First-principles data

| crystal | space group | case | theory | remark | result |
|---|---|---|---|---|---|
| B2BiO6Sc | R-3, #148 | positive charge carriers (holes) | r2SCAN+SOC | - | Seebeck coefficient at 600 K (doping 1e+18 per cm³) 801 μV/K; Seebeck coefficient at 600 K (doping 1e+19 per cm³) 603 μV/K; Seebeck coefficient at 600 K (doping 1e+20 per cm³) 404 μV/K; Seebeck coefficient at 600 K (doping 1e+21 per cm³) 208 μV/K |
| stannite Cu2CdSiTe4 | I-42m | holes | r2SCAN+SOC | The undoped crystal's own electrons and holes change the coefficient by 10 μV/K or more up to 10¹⁸ per cm³ at 600 K and up to 10¹⁹ at 900 K, and the second set's often at heavier doping and lower temperature too. Those values hang on the gap, and on giving electrons and holes the same relaxation time. r2SCAN usually makes a gap too narrow. HSE06 gives these bands a gap of 1.10 eV | Seebeck coefficient at 600 K (doping 1e+18 per cm³) 522 μV/K; Seebeck coefficient at 600 K (doping 1e+19 per cm³) 346 μV/K; Seebeck coefficient at 600 K (doping 1e+20 per cm³) 170 μV/K; Seebeck coefficient at 600 K (doping 1e+21 per cm³) 71 μV/K |
| BaMgO4Si | P6_3, #173 | n-type carriers | HSE06+SOC | - | Seebeck coefficient at 600 K (doping 1e+18 per cm³) -489 μV/K; Seebeck coefficient at 600 K (doping 1e+19 per cm³) -295 μV/K; Seebeck coefficient at 600 K (doping 1e+20 per cm³) -125 μV/K |
| Ag4Ge2HgS7 | Cc, #9 | positive charge carriers (holes) | HSE06+SOC | - | Seebeck coefficient at 600 K (doping 1e+18 per cm³) 665 μV/K; Seebeck coefficient at 600 K (doping 1e+19 per cm³) 466 μV/K; Seebeck coefficient at 600 K (doping 1e+20 per cm³) 270 μV/K; Seebeck coefficient at 600 K (doping 1e+21 per cm³) 89 μV/K |
| HfMgN2 | R-3m, #166 | positive charge carriers (holes) | r2SCAN+SOC | - | Seebeck coefficient at 600 K (doping 1e+18 per cm³) 689 μV/K; Seebeck coefficient at 600 K (doping 1e+19 per cm³) 492 μV/K; Seebeck coefficient at 600 K (doping 1e+20 per cm³) 303 μV/K; Seebeck coefficient at 600 K (doping 1e+21 per cm³) 137 μV/K |
| AgSnY | P6_3mc, #186 | positive charge carriers (holes) | r2SCAN+SOC | The undoped crystal's own electrons and holes change the coefficient by 10 μV/K or more up to 10²⁰ per cm³ at 300 K, up to 10²⁰ at 600 K and up to 10²¹ at 900 K, and the second set's often at heavier doping and lower temperature too. Those values, of which some even have their sign reversed, hang on the overlap, and on giving electrons and holes the same relaxation time. r2SCAN can close a real gap. HSE06 gives these bands no gap | Seebeck coefficient at 600 K (doping 1e+18 per cm³) -26 μV/K; Seebeck coefficient at 600 K (doping 1e+19 per cm³) -26 μV/K; Seebeck coefficient at 600 K (doping 1e+20 per cm³) -24 μV/K; Seebeck coefficient at 600 K (doping 1e+21 per cm³) 24 μV/K |
| stibioclaudetite (SbAsO3) | P21/c | electrons | HSE06+SOC | - | Seebeck coefficient at 600 K (doping 1e+18 per cm³) -654 μV/K; Seebeck coefficient at 600 K (doping 1e+19 per cm³) -457 μV/K; Seebeck coefficient at 600 K (doping 1e+20 per cm³) -264 μV/K; Seebeck coefficient at 600 K (doping 1e+21 per cm³) -102 μV/K |
| CaS4Sc2 | Pnma, #62 | positive charge carriers (holes) | HSE06+SOC | - | Seebeck coefficient at 600 K (doping 1e+18 per cm³) 583 μV/K; Seebeck coefficient at 600 K (doping 1e+19 per cm³) 386 μV/K; Seebeck coefficient at 600 K (doping 1e+20 per cm³) 198 μV/K; Seebeck coefficient at 600 K (doping 1e+21 per cm³) 78 μV/K |